First-principles data

According to DFT-r2SCAN, tetragonal gallium mononitride [P4₂/mnm] (temperature: 600 K) has a lattice thermal conductivity along the a axis within a single 100 nm grain of 19 W/m-K, a κL ∥ b (within one 100 nm grain) of 19 W/m-K and a grain-interior phonon thermal conductivity parallel to c at 100 nm grain size of 30 W/m-K. At the DFT-r2SCAN level, tetragonal AlCuGeS₄ [I-4] (temperature: 600 K) shows a lattice thermal conductivity along the a axis within a single 100 nm grain of 2.0 W/m-K, a κL ∥ b (within one 100 nm grain) of 2.0 W/m-K and a grain-interior phonon thermal conductivity parallel to c at 100 nm grain size of 2.8 W/m-K. At the r2SCAN+rVV10 level, defect chalcopyrite HgGa2Te4 [I-4] (at 600 K) shows a lattice thermal conductivity along the a axis within a single 100 nm grain of 0.62 W/m-K, a κL ∥ b (within one 100 nm grain) of 0.62 W/m-K and a grain-interior phonon thermal conductivity parallel to c at 100 nm grain size of 0.60 W/m-K. According to DFT-r2SCAN, Sr3Al3TaSi2O14 [P321] (at 600 K) has a lattice thermal conductivity along the a axis within a single 100 nm grain of 1.5 W/m-K, a κL ∥ b (within one 100 nm grain) of 1.5 W/m-K and a grain-interior phonon thermal conductivity parallel to c at 100 nm grain size of 1.9 W/m-K. According to r2SCAN+U, corundum-type Co₄Nb₂O₉ (temperature: 300 K) has a lattice thermal conductivity along the a axis within a single 100 nm grain of 3.5 W/m-K, a κL ∥ b (within one 100 nm grain) of 3.5 W/m-K and a grain-interior phonon thermal conductivity parallel to c at 100 nm grain size of 3.1 W/m-K. At the r2SCAN+U level, monoclinic Ag₄Ni₃O₁₀Sb₂ [C2/m] (temperature: 300 K) shows a lattice thermal conductivity along the a axis within a single 100 nm grain of 7.0 W/m-K, a κL ∥ b (within one 100 nm grain) of 5.7 W/m-K and a grain-interior phonon thermal conductivity parallel to c at 100 nm grain size of 8.9 W/m-K. At the DFT-r2SCAN level, Mg4SnSi [R-3m] (at 300 K) shows a lattice thermal conductivity along the a axis within a single 100 nm grain of 3.9 W/m-K, a κL ∥ b (within one 100 nm grain) of 3.9 W/m-K and a grain-interior phonon thermal conductivity parallel to c at 100 nm grain size of 2.7 W/m-K. At the r2SCAN+rVV10 level, Ca5MgSe6 [C2/m] (at 300 K) shows a lattice thermal conductivity along the a axis within a single 100 nm grain of 4.3 W/m-K, a κL ∥ b (within one 100 nm grain) of 3.8 W/m-K and a grain-interior phonon thermal conductivity parallel to c at 100 nm grain size of 4.3 W/m-K. According to DFT-r2SCAN, orthorhombic lanthanum yttrium sulfide [Pnma] (temperature: 600 K) has a lattice thermal conductivity along the a axis within a single 100 nm grain of 1.0 W/m-K, a κL ∥ b (within one 100 nm grain) of 1.7 W/m-K and a grain-interior phonon thermal conductivity parallel to c at 100 nm grain size of 0.82 W/m-K. According to r2SCAN+rVV10, orthorhombic dipotassium tritelluride [Pnma] (temperature: 300 K) has a lattice thermal conductivity along the a axis within a single 100 nm grain of 0.47 W/m-K, a κL ∥ b (within one 100 nm grain) of 0.42 W/m-K and a grain-interior phonon thermal conductivity parallel to c at 100 nm grain size of 0.48 W/m-K. At the r2SCAN+U level, ZnMn2O4 [I41/amd] (at 600 K) shows a lattice thermal conductivity along the a axis within a single 100 nm grain of 7.0 W/m-K, a κL ∥ b (within one 100 nm grain) of 7.0 W/m-K and a grain-interior phonon thermal conductivity parallel to c at 100 nm grain size of 3.6 W/m-K. At the DFT-r2SCAN level, orthorhombic MnS₅Sr₂Y [Cmc2₁] (temperature: 300 K) shows a lattice thermal conductivity along the a axis within a single 100 nm grain of 2.2 W/m-K, a κL ∥ b (within one 100 nm grain) of 0.56 W/m-K and a grain-interior phonon thermal conductivity parallel to c at 100 nm grain size of 0.77 W/m-K. At the r2SCAN+rVV10 level, tetragonal Mg₃MnTe₄ [P-4m2] (temperature: 300 K) shows a lattice thermal conductivity along the a axis within a single 100 nm grain of 4.7 W/m-K, a κL ∥ b (within one 100 nm grain) of 4.7 W/m-K and a grain-interior phonon thermal conductivity parallel to c at 100 nm grain size of 3.8 W/m-K. At the r2SCAN+rVV10 level, monoclinic AsPtS₄ [C2/m] (temperature: 600 K) (remark: metallic, and in good metals electrons carry most of the heat; the lattice part leaves out scattering by electrons, so may be too high) shows a lattice thermal conductivity along the a axis within a single 100 nm grain of 0.52 W/m-K, a κL ∥ b (within one 100 nm grain) of 3.7 W/m-K and a grain-interior phonon thermal conductivity parallel to c at 100 nm grain size of 4.4 W/m-K. According to DFT-r2SCAN, Ag2B2SeS3 [C2] (at 300 K) has a lattice thermal conductivity along the a axis within a single 100 nm grain of 1.3 W/m-K, a κL ∥ b (within one 100 nm grain) of 1.3 W/m-K and a grain-interior phonon thermal conductivity parallel to c at 100 nm grain size of 1.3 W/m-K. According to DFT-r2SCAN, tetragonal AlCaFGe [P4/nmm] (temperature: 300 K) has a lattice thermal conductivity along the a axis within a single 100 nm grain of 5.6 W/m-K, a κL ∥ b (within one 100 nm grain) of 5.6 W/m-K and a grain-interior phonon thermal conductivity parallel to c at 100 nm grain size of 1.7 W/m-K. According to r2SCAN+rVV10, ZnInGaSe3S [P1] (at 600 K) has a lattice thermal conductivity along the a axis within a single 100 nm grain of 1.7 W/m-K, a κL ∥ b (within one 100 nm grain) of 1.8 W/m-K and a grain-interior phonon thermal conductivity parallel to c at 100 nm grain size of 2.3 W/m-K. At the DFT-r2SCAN level, hexagonal Ca₆MnN₅ [P6₃/mcm] (temperature: 300 K) shows a lattice thermal conductivity along the a axis within a single 100 nm grain of 3.5 W/m-K, a κL ∥ b (within one 100 nm grain) of 3.5 W/m-K and a grain-interior phonon thermal conductivity parallel to c at 100 nm grain size of 3.8 W/m-K. According to r2SCAN+U, hexagonal Ca₅ClCr₃O₁₂ [P6₃] (temperature: 300 K) has a lattice thermal conductivity along the a axis within a single 100 nm grain of 1.1 W/m-K, a κL ∥ b (within one 100 nm grain) of 1.1 W/m-K and a grain-interior phonon thermal conductivity parallel to c at 100 nm grain size of 1.8 W/m-K. At the r2SCAN+U level, hexagonal FeInO3 [P63/mmc] (at 600 K) shows a lattice thermal conductivity along the a axis within a single 100 nm grain of 7.0 W/m-K, a κL ∥ b (within one 100 nm grain) of 7.0 W/m-K and a grain-interior phonon thermal conductivity parallel to c at 100 nm grain size of 5.2 W/m-K. According to DFT-r2SCAN, Cu2BeSnS4 [I-42m] (at 300 K) has a lattice thermal conductivity along the a axis within a single 100 nm grain of 3.3 W/m-K, a κL ∥ b (within one 100 nm grain) of 3.3 W/m-K and a grain-interior phonon thermal conductivity parallel to c at 100 nm grain size of 2.7 W/m-K. According to r2SCAN+U, monoclinic Ca₅MnO₆ [C2/m] (temperature: 300 K) has a lattice thermal conductivity along the a axis within a single 100 nm grain of 3.4 W/m-K, a κL ∥ b (within one 100 nm grain) of 5.0 W/m-K and a grain-interior phonon thermal conductivity parallel to c at 100 nm grain size of 3.9 W/m-K. According to DFT-r2SCAN, monoclinic ErLiO₂ (temperature: 300 K) has a lattice thermal conductivity along the a axis within a single 100 nm grain of 3.8 W/m-K, a κL ∥ b (within one 100 nm grain) of 3.9 W/m-K and a grain-interior phonon thermal conductivity parallel to c at 100 nm grain size of 3.5 W/m-K. At the r2SCAN+rVV10 level, monoclinic O₆Pt₂Sn [C2/m] (temperature: 600 K) shows a lattice thermal conductivity along the a axis within a single 100 nm grain of 11 W/m-K, a κL ∥ b (within one 100 nm grain) of 30 W/m-K and a grain-interior phonon thermal conductivity parallel to c at 100 nm grain size of 8.9 W/m-K. At the DFT-r2SCAN level, monoclinic STeZn₂ [Cm] (temperature: 600 K) shows a lattice thermal conductivity along the a axis within a single 100 nm grain of 2.5 W/m-K, a κL ∥ b (within one 100 nm grain) of 3.1 W/m-K and a grain-interior phonon thermal conductivity parallel to c at 100 nm grain size of 2.6 W/m-K. At the DFT-r2SCAN level, rhombohedral Bi₂CdO₆Pb [R3] (temperature: 300 K) shows a lattice thermal conductivity along the a axis within a single 100 nm grain of 2.2 W/m-K, a κL ∥ b (within one 100 nm grain) of 2.2 W/m-K and a grain-interior phonon thermal conductivity parallel to c at 100 nm grain size of 1.9 W/m-K. According to r2SCAN+rVV10, orthorhombic AsCa₄NTe [Cmcm] (temperature: 300 K) has a lattice thermal conductivity along the a axis within a single 100 nm grain of 1.6 W/m-K, a κL ∥ b (within one 100 nm grain) of 0.74 W/m-K and a grain-interior phonon thermal conductivity parallel to c at 100 nm grain size of 1.8 W/m-K. According to DFT-r2SCAN, orthorhombic Na₂PtSe₂ [Cmc2₁] (temperature: 300 K) has a lattice thermal conductivity along the a axis within a single 100 nm grain of 3.6 W/m-K, a κL ∥ b (within one 100 nm grain) of 0.64 W/m-K and a grain-interior phonon thermal conductivity parallel to c at 100 nm grain size of 0.52 W/m-K. At the r2SCAN+rVV10 level, monoclinic AgCdGaTe₃ [Cm] (temperature: 300 K) shows a lattice thermal conductivity along the a axis within a single 100 nm grain of 0.84 W/m-K, a κL ∥ b (within one 100 nm grain) of 1.4 W/m-K and a grain-interior phonon thermal conductivity parallel to c at 100 nm grain size of 0.88 W/m-K. At the r2SCAN+U level, triclinic AsCu₂FeO₆ [P1] (temperature: 600 K) shows a lattice thermal conductivity along the a axis within a single 100 nm grain of 3.0 W/m-K, a κL ∥ b (within one 100 nm grain) of 2.9 W/m-K and a grain-interior phonon thermal conductivity parallel to c at 100 nm grain size of 2.9 W/m-K.